Calculated properties

r2SCAN+rVV10 run on S₄At₂O₁₅ in P1 finished: energy above hull = 0.0 meV/atom, density = 4.37 g/cm³, formation energy with spin-orbit coupling = -1.112 eV/atom
r2SCAN+rVV10 run on C14H11Cl2NO in P-1 finished: energy above hull = 253 meV/atom, cohesive energy = 5.07 eV/atom, density = 1.55 g/cm³
r2SCAN meta-GGA run on Rb₂K₃NpO₆ in C2/m finished: energy above hull = 11 meV/atom, cohesive energy = 4.31 eV/atom, density = 4.46 g/cm³, formation energy with spin-orbit coupling = -2.221 eV/atom
r2SCAN meta-GGA run on NaLa₂GaS₅ in Cmc2₁ finished: energy above hull = 27 meV/atom, cohesive energy = 4.83 eV/atom, density = 4.34 g/cm³
r2SCAN meta-GGA run on RbO₃ in P2₁ finished: energy above hull = 45 meV/atom, cohesive energy = 2.98 eV/atom, density = 3.15 g/cm³
r2SCAN+rVV10 run on Tl₃Y₃TiS₈ in R3̄m finished: energy above hull = 40 meV/atom, cohesive energy = 4.96 eV/atom, density = 5.04 g/cm³, formation energy with spin-orbit coupling = -1.621 eV/atom
r2SCAN meta-GGA run on Na₂UPuN₄ in P2/m finished: energy above hull = 0.0 meV/atom, cohesive energy = 4.92 eV/atom, density = 8.15 g/cm³
r2SCAN meta-GGA run on AgCrSnSe₃ in Cmcm finished: energy above hull = 56 meV/atom, cohesive energy = 3.36 eV/atom, density = 6.03 g/cm³, formation energy with spin-orbit coupling = -0.486 eV/atom
r2SCAN+rVV10 run on CsLuMnS₃ in Cmcm finished: energy above hull = 3 meV/atom, cohesive energy = 4.82 eV/atom, density = 4.84 g/cm³
r2SCAN+rVV10 run on Fr₃KPo₂ in P4̄m2 finished: energy above hull = 68 meV/atom, density = 5.13 g/cm³, formation energy with spin-orbit coupling = -0.966 eV/atom
r2SCAN meta-GGA run on Pa(SO₄)₂Br in P3̄m1 finished: energy above hull = 0.0 meV/atom, cohesive energy = 4.93 eV/atom, density = 4.53 g/cm³, formation energy with spin-orbit coupling = -1.908 eV/atom
r2SCAN meta-GGA run on MgB₄ in Pnma finished: energy above hull = 0.0 meV/atom, cohesive energy = 5.47 eV/atom, density = 2.53 g/cm³; vs experiment: density = 2.495 g/cm³ (pycnometry)
r2SCAN+rVV10 run on NaPbLaCl6 in P-31c finished: energy above hull = 94 meV/atom, cohesive energy = 3.97 eV/atom, density = 3.61 g/cm³, formation energy with spin-orbit coupling = -2.118 eV/atom
r2SCAN+rVV10 run on Na₃GaBr₄ in Cmmm finished: energy above hull = 65 meV/atom, cohesive energy = 3.00 eV/atom, density = 3.53 g/cm³
r2SCAN+U run on ZnMn₂(PO₄)₂ in C2/c finished: energy above hull = 42 meV/atom, density = 4.02 g/cm³
r2SCAN+rVV10 run on C₁₈H₁₅Cl₂N₃O₂ in P1̄ finished: energy above hull = 342 meV/atom, cohesive energy = 4.98 eV/atom, density = 1.50 g/cm³
r2SCAN+rVV10 run on Al₂TeSe₂ in I4₁md finished: energy above hull = 0.0 meV/atom, cohesive energy = 3.93 eV/atom, density = 4.00 g/cm³, formation energy with spin-orbit coupling = -0.850 eV/atom
r2SCAN meta-GGA run on LaPd₂F₈ in C2/m finished: energy above hull = 49 meV/atom, cohesive energy = 4.26 eV/atom, density = 5.11 g/cm³
r2SCAN+rVV10 run on Ag₂SiTe₃ in Cc finished: energy above hull = 21 meV/atom, cohesive energy = 3.17 eV/atom, density = 5.84 g/cm³, formation energy with spin-orbit coupling = -0.056 eV/atom
r2SCAN meta-GGA run on Ca₂Pd(PO₄)₂ in C2/m finished: energy above hull = 37 meV/atom, cohesive energy = 5.50 eV/atom, density = 3.66 g/cm³
r2SCAN meta-GGA run on Nd(SO4)Cl in P21/c (remark: 4f levels left out) finished: energy above hull = 0.0 meV/atom, density = 4.38 g/cm³
r2SCAN+rVV10 run on C2H8AuBrN4S2 in C2/c finished: energy above hull = 49 meV/atom, cohesive energy = 3.88 eV/atom, density = 3.21 g/cm³, formation energy with spin-orbit coupling = -0.285 eV/atom
r2SCAN+rVV10 run on ClO₂ in Pbca finished: energy above hull = 196 meV/atom, cohesive energy = 2.25 eV/atom, density = 2.47 g/cm³
r2SCAN+rVV10 run on Cs₅BrF₄ in C2/m finished: energy above hull = 50 meV/atom, cohesive energy = 3.59 eV/atom, density = 4.53 g/cm³